Calculated properties

crystal & symmetry & theory & surface energy γ [J m⁻²] \\
\hline
(0001) hexagonal PuGa$_3$ surface & No. 194 & DFT-r2SCAN & 1.11 \\
(100) cubic Si$_{16}$C$_{15}$N surface & No. 217 & DFT-r2SCAN & 3.23 \\